Computed values

With r2SCAN with HSE06 band edges, we obtain for Al on Ca's site in Ca11Al14O32 (space group C2) (site 4c at 0.13 0.36 0.39) (remark: further charges may be stable) a N_unpaired (q = +1) of 0.00 and a N_unpaired (q = 0) of 1.
With r2SCAN with HSE06 band edges, we obtain for Be vacancy in LiBeN (space group P21/c) a N_unpaired (q = +3) of 1, a N_unpaired (q = +2) of 0.00, a N_unpaired (q = 0) of 2, a N_unpaired (q = -1) of 1 and a N_unpaired (q = -2) of 0.00.